DFT results

* Al2CO (space group I-42d, #122): PET-OMAD-S (machine-learned potential) cell volume 179.2 Å³, number of atoms in the cell 16
* BaSr3Mg2As4 (space group Cm, #8): r2SCAN cell volume 598.1 Å³, number of formula units Z 2
* Be2Zn3Se5 (space group R3m, #160): PBEsol cell volume (hexagonal axes, Z = 3) 604.9 Å³
* YSc2ZrN4 (space group R3m): r2SCAN cell volume (hexagonal axes, 24 atoms) 295.2 Å³, volume per atom 12.30 Å³
* InAl4GaN6 (space group P1, #1): PET-MAD-S 1.6+D3(BJ) (machine-learned potential) cell volume (Z = 1) 134.7 Å³, volume per atom 11.23 Å³
* NiCr2TiSe6 (space group R3, #146): PBEsol cell volume (hexagonal axes, Z = 3) 551.1 Å³
* AgPdSn2 (space group P-3m1, #164): PBE cell volume (4 atoms) 88.57 Å³
* CaCdFe4O8 (space group R3m, #160): PBE cell volume (hexagonal axes) 499.8 Å³, number of atoms in the cell 42